Calculated properties

We ran DFT-PBEsol on MgY₂Ag [Fm-3m] and found that its lowest q = 0 optical phonon frequency ν_opt (minus sign if imaginary) is 71.72 1/cm, its mean coefficient of linear thermal expansion at T = 300 K is 15.06 ×10⁻⁶ K⁻¹, its heat-capacity-weighted average of the mode Grüneisen parameters at 300 K is 1.529, its Cp (300 K) is 101.28 J/(mol K) and its absolute entropy at 298.15 K is 174.84 J/(mol K).

When orthorhombic InVO₄ is calculated with PET-OMAD-S (machine-learned potential), the lowest q = 0 optical phonon frequency ν_opt (minus sign if imaginary) is 100.5 1/cm, the mean coefficient of linear thermal expansion at T = 300 K is 5.360 ×10⁻⁶ K⁻¹, the heat-capacity-weighted average of the mode Grüneisen parameters at 300 K is 0.538, the Cp (300 K) is 111.90 J/(mol K) and the absolute entropy at 298.15 K is 118.68 J/(mol K).

We ran DFT-r2SCAN on AuSbO₄ [C2/c] and found that its lowest q = 0 optical phonon frequency ν_opt (minus sign if imaginary) is 92.04 1/cm, its heat-capacity-weighted average of the mode Grüneisen parameters at 300 K is 0.355, its Cp (300 K) is 110.88 J/(mol K) and its absolute entropy at 298.15 K is 121.38 J/(mol K).

When Cu₂PtNi [Pmmm] is calculated with DFT-PBEsol, the lowest q = 0 optical phonon frequency ν_opt (minus sign if imaginary) is 103.5 1/cm, the mean coefficient of linear thermal expansion at T = 300 K is 11.22 ×10⁻⁶ K⁻¹, the heat-capacity-weighted average of the mode Grüneisen parameters at 300 K is 2.097, the Cp (300 K) is 99.00 J/(mol K) and the absolute entropy at 298.15 K is 134.24 J/(mol K).

When TiPtSi [P6₃mc] is calculated with PET-OMAD-S (machine-learned potential), the lowest q = 0 optical phonon frequency ν_opt (minus sign if imaginary) is 94.79 1/cm, the mean coefficient of linear thermal expansion at T = 300 K is 5.845 ×10⁻⁶ K⁻¹, the heat-capacity-weighted average of the mode Grüneisen parameters at 300 K is 1.127, the Cp (300 K) is 67.89 J/(mol K) and the absolute entropy at 298.15 K is 88.53 J/(mol K).

When MgCd2STe2 [Cm] is calculated with PET-OMAD-S (machine-learned potential), the lowest q = 0 optical phonon frequency ν_opt (minus sign if imaginary) is 37.19 1/cm, the mean coefficient of linear thermal expansion at T = 300 K is 3.863 ×10⁻⁶ K⁻¹, the heat-capacity-weighted average of the mode Grüneisen parameters at 300 K is 0.387, the Cp (300 K) is 142.26 J/(mol K) and the absolute entropy at 298.15 K is 248.94 J/(mol K).

When Mg₂SeTe [P3m1] is calculated with DFT-PBEsol, the lowest q = 0 optical phonon frequency ν_opt (minus sign if imaginary) is 45.36 1/cm, the mean coefficient of linear thermal expansion at T = 300 K is 4.212 ×10⁻⁶ K⁻¹, the basal-plane linear expansion coefficient α_⊥ at 300 K is 6.403 ×10⁻⁶ K⁻¹, the linear thermal expansion coefficient parallel to the c axis at 300 K is -0.170 ×10⁻⁶ K⁻¹, the heat-capacity-weighted average of the mode Grüneisen parameters at 300 K is 0.395 and the Cp (300 K) is 93.28 J/(mol K).

When Sc₂IrCu [Fm-3m] is calculated with PET-OMAD-S (machine-learned potential), the lowest q = 0 optical phonon frequency ν_opt (minus sign if imaginary) is 104.0 1/cm, the mean coefficient of linear thermal expansion at T = 300 K is 11.21 ×10⁻⁶ K⁻¹, the heat-capacity-weighted average of the mode Grüneisen parameters at 300 K is 1.814, the Cp (300 K) is 95.84 J/(mol K) and the absolute entropy at 298.15 K is 139.96 J/(mol K).

When AlCu₃ [Pmmm] is calculated with DFT-r2SCAN, the lowest q = 0 optical phonon frequency ν_opt (minus sign if imaginary) is 153.5 1/cm, the mean coefficient of linear thermal expansion at T = 300 K is 14.19 ×10⁻⁶ K⁻¹, the heat-capacity-weighted average of the mode Grüneisen parameters at 300 K is 1.991, the Cp (300 K) is 95.52 J/(mol K) and the absolute entropy at 298.15 K is 123.16 J/(mol K). As measured, AlCu3 (phase not stated) has a heat capacity of 97.24 J/(mol K) (290 to 373 K, mean over 17-100 C).

When 4H-SiC (under 7.5 GPa pressure) is calculated with PET-OMAD-S (machine-learned potential), the lowest q = 0 optical phonon frequency ν_opt (minus sign if imaginary) is 184.0 1/cm, the mean coefficient of linear thermal expansion at T = 300 K is 1.774 ×10⁻⁶ K⁻¹, the basal-plane linear expansion coefficient α_⊥ at 300 K is 1.418 ×10⁻⁶ K⁻¹, the linear thermal expansion coefficient parallel to the c axis at 300 K is 2.488 ×10⁻⁶ K⁻¹, the heat-capacity-weighted average of the mode Grüneisen parameters at 300 K is 0.588 and the Cp (300 K) is 26.54 J/(mol K). When SiC (4H, P63mc) at ambient pressure is measured, the linear thermal expansion coefficient is 4 10⁻⁶/K, the linear thermal expansion coefficient is 4.2 10⁻⁶/K (in the basal plane), the linear thermal expansion coefficient is 4.16 10⁻⁶/K (along c) and the heat capacity is 27.6 J/(mol K) (298 K). When SiC (phase not stated) at ambient pressure is measured, the Grüneisen parameter is 0.76 (300 K).

When Ba₂TiPtO₆ [Fm-3m] is calculated with PET-OMAD-S (machine-learned potential), the lowest q = 0 optical phonon frequency ν_opt (minus sign if imaginary) is 127.8 1/cm, the mean coefficient of linear thermal expansion at T = 300 K is 10.56 ×10⁻⁶ K⁻¹, the heat-capacity-weighted average of the mode Grüneisen parameters at 300 K is 2.073, the Cp (300 K) is 207.8 J/(mol K) and the absolute entropy at 298.15 K is 223.1 J/(mol K).

When Ti₂VCN₂ [I4/mmm] is calculated with PET-OMAD-S (machine-learned potential), the lowest q = 0 optical phonon frequency ν_opt (minus sign if imaginary) is 220.1 1/cm, the mean coefficient of linear thermal expansion at T = 300 K is 5.375 ×10⁻⁶ K⁻¹, the heat-capacity-weighted average of the mode Grüneisen parameters at 300 K is 1.366, the Cp (300 K) is 107.64 J/(mol K) and the absolute entropy at 298.15 K is 90.24 J/(mol K).